First-principles data

Compound & Space group & System & Theory & Result \\
\hline
monoclinic TlSr$_{2}$LaHf$_{4}$O$_{12}$ & Pm & temperature: 300, mass of: Tl, mass: 87.6 & Boltzmann equation in PET-MAD, on a structure that the potential relaxed and DFT didn't, with Tl's mass set to 87.6 & mean lattice thermal conductivity at 300 K by the Boltzmann equation in a learned potential, with one element's mass changed 2.59 W/(m K); lattice thermal conductivity in its best direction at 300 K by the Boltzmann equation in a learned potential, with one element's mass changed 2.79 W/(m K); lattice thermal conductivity in its worst direction at 300 K by the Boltzmann equation in a learned potential, with one element's mass changed 2.43 W/(m K); ratio of the best direction's lattice thermal conductivity to the worst's at 300 K by the Boltzmann equation in a learned potential, with one element's mass changed 1.15; mean lattice thermal conductivity with one isotope of each element at 300 K by the Boltzmann equation in a learned potential, with one element's mass changed 2.59 W/(m K); mean width of the phonons, as a share of their frequency, at 300 K by the Boltzmann equation in a learned potential, with one element's mass changed 3.30 % \\
rhombohedral magnesium gallate & R3m & temperature: 300, mass of: Mg, mass: 112.4 & Boltzmann equation in PET-MAD, on a structure that the potential relaxed and DFT didn't, with Mg's mass set to 112.4 & mean lattice thermal conductivity at 300 K by the Boltzmann equation in a learned potential, with one element's mass changed 14.76 W/(m K); mean lattice thermal conductivity with one isotope of each element at 300 K by the Boltzmann equation in a learned potential, with one element's mass changed 15.36 W/(m K); mean width of the phonons, as a share of their frequency, at 300 K by the Boltzmann equation in a learned potential, with one element's mass changed 1.50 %; share of the lattice thermal conductivity that is tunnelling between modes at 300 K by the Boltzmann equation in a learned potential, with one element's mass changed 4.00 %; share of the heat-carrying phonons' scattering that is by four-phonon collisions at 300 K by the Boltzmann equation in a learned potential, with one element's mass changed 4.0 %; free path beyond which half of the heat is carried at 300 K by the Boltzmann equation in a learned potential, with one element's mass changed 119.5 nm \\